Calculated properties

Q: What does optB88-vdW give for cubic ordered Ta0.25Nb0.75Ru3 (Im-3m) (remark: doubtful: it includes the strain energy of another functional's geometry)?
A: The mixing energy relative to NbRu3 and TaRu3 in the Pm-3m structure is -0.710 meV atom⁻¹.